DFT results

D022 Ni3Ta (space group I4/mmm) / GGA-PBEsol / conventional cell volume: 95.23 Å³ / number of formula units Z: 2
Ta₄Mo (space group I4/m) / r²SCAN / conventional cell volume (10 atoms): 175.3 Å³
strontium iodide (SrI₂) (space group P6₃/mmc) / r²SCAN / conventional cell volume (6 atoms): 235.2 Å³
hafnium titanate (HfTiO₄) (space group Pmn2₁) / GGA-PBEsol / conventional cell volume (12 atoms): 222.3 Å³
WC-type ZrSe (space group P-6m2) / GGA-PBEsol / conventional cell volume (Z = 1): 38.82 Å³
Mg₂CdO₃ (space group Immm) / SevenNet-l3i5 (machine-learned potential) / conventional cell volume (12 atoms): 133.1 Å³
NdMg2Ag (space group Fm-3m) / r²SCAN / conventional cell volume: 362.4 Å³ / number of formula units Z: 4
Ca₂Co₁₂As₇ (space group P3̄) / GGA-PBE / conventional cell volume: 283.9 Å³ / number of atoms in the cell: 21